Computed values

crystal & space group & functional & result \\
\hline
La6P3As2Bi & C2/m, No. 12 & DFT (PBEsol) & conventional cell volume 686.2 Å³; number of formula units Z 2; volume per atom 28.59 Å³ \\
cubic NaWO3 & - & DFT (r2SCAN) & volume of the conventional unit cell 58.25 Å³; number of formula units Z 1; volume per atom 11.65 Å³ \\
Ca2(O2)F2 & P-1, No. 2 & r2SCAN+rVV10 & unit cell volume 154.0 Å³; number of formula units Z 2 \\
Y3Au3Sb4 & I-43d & hybrid DFT (HSE06) & cell volume V 964.4 Å³; number of formula units Z 4 \\
half-Heusler LuPdBi & - & DFT (r2SCAN) & cell volume V (Z = 4) 289.4 Å³; volume per atom 24.12 Å³ \\
K2(NO2)(NO3) & Pmn2_1, No. 31 & DFT (r2SCAN) & cell volume 304.0 Å³; number of atoms in the cell 18 \\
Y4PBr6 & Pbam, No. 55 & r2SCAN+rVV10 & cell volume V (22 atoms) 706.0 Å³; volume per atom 32.09 Å³ \\
LiAsO2 & P4/nmm, No. 129 & MACE-MPA-0+D3(BJ) (machine-learned potential) & cell volume (Z = 2) 90.85 Å³ \\
intermetallic ZrCoNi2Al4 & P4/mmm, No. 123 & PET-OMat-S (machine-learned potential) & unit-cell volume 111.5 Å³; number of atoms in the cell 8 \\
YTiO3 (yttrium titanium oxide) & Pm-3m, No. 221 & CHGNet 0.3.0 (machine-learned potential) & unit cell volume (Z = 1) 59.02 Å³ \\
ZrMnRh2 & Fm-3m & DFT (PBEsol) & unit cell volume (Z = 4) 246.3 Å³; volume per atom 15.39 Å³ \\
TaMoSe2Te2 & P3m1, No. 156 & DFT (LDA) & unit-cell volume 136.8 Å³; number of atoms in the cell 6 \\
intermetallic Ir7Rh2 & P-31m, No. 162 & DFT (PBEsol) & conventional cell volume 125.3 Å³; number of atoms in the cell 9 \\
Cs2Ta2TeSSe4 & P1 & DFT (PBEsol) & unit cell volume 297.5 Å³; number of formula units Z 1 \\
intermetallic WCu2In & P4/mmm, No. 123 & HSE12s+SOC & unit cell volume 59.86 Å³; number of atoms in the cell 4 \\
NbV4Rh & F-43m & DFT (PBEsol) & volume of the unit cell 334.0 Å³; number of atoms in the cell 24 \\
YBiO4 (yttrium bismuth oxide) & P2/c, No. 13 & DFT (r2SCAN) & unit cell volume 157.8 Å³; number of formula units Z 2; volume per atom 13.15 Å³ \\
GeZrO4 & P4/nbm, No. 125 & MACE-MPA-0 (machine-learned potential) & unit cell volume 128.9 Å³; number of formula units Z 2 \\
Sb2Ga3P4As & R3m, No. 160 & DFT (r2SCAN) & cell volume V (hexagonal axes) 733.1 Å³; number of atoms in the cell 30; volume per atom 24.44 Å³ \\
PtSi2As4 & R-3m & r2SCAN+rVV10 & unit-cell volume (hexagonal axes, Z = 3) 453.2 Å³ \\
CaTeO3 & Pnma, No. 62 & DFT (r2SCAN) & unit cell volume (Z = 4) 302.2 Å³ \\
AgCuAl & P-6m2 & DFT (r2SCAN) & unit cell volume 43.74 Å³; number of atoms in the cell 3; volume per atom 14.58 Å³ \\
w-BN & P63mc & vdW-DF-cx & volume of the conventional unit cell 23.78 Å³; number of formula units Z 2 \\
CdHgSe2 (cadmium mercury selenide) & R3m, No. 160 & DFT (LDA) & conventional cell volume (hexagonal axes) 334.0 Å³; number of formula units Z 3 \\
Mn4N (manganese nitride) & Pm-3m, No. 221 & SevenNet-l3i5 (machine-learned potential) & volume of the unit cell (Z = 1) 52.45 Å³ \\
V3CrO8 (vanadium chromium oxide) & C2/m, No. 12 & PET-OMat-S (machine-learned potential) & unit cell volume (24 atoms) 246.9 Å³ \\
InGa2AuAs4 (indium gallium gold arsenide) & Pmm2, No. 25 & DFT (r2SCAN) & unit-cell volume 195.3 Å³; number of atoms in the cell 8; volume per atom 24.41 Å³ \\
ScZrN (scandium zirconium nitride) & P3m1, No. 156 & PET-OMAD-S (machine-learned potential) & cell volume V (Z = 1) 47.12 Å³ \\
Al2B3P5 & R3m, No. 160 & PET-OMat-S (machine-learned potential) & cell volume (hexagonal axes) 453.3 Å³; number of atoms in the cell 30 \\
Sr2ZrO4 (strontium zirconium oxide) & Pbam, No. 55 & DFT (PBE) & unit cell volume 214.6 Å³; number of atoms in the cell 14 \\
TlPaO4 (thallium protactinium oxide) & P4/nbm, No. 125 & DFT (r2SCAN) & cell volume 159.7 Å³; number of atoms in the cell 12; volume per atom 13.31 Å³ \\
BeP2O6 & C2/m, No. 12 & r2SCAN+rVV10 & unit cell volume (Z = 8) 1102 Å³; volume per atom 15.31 Å³ \\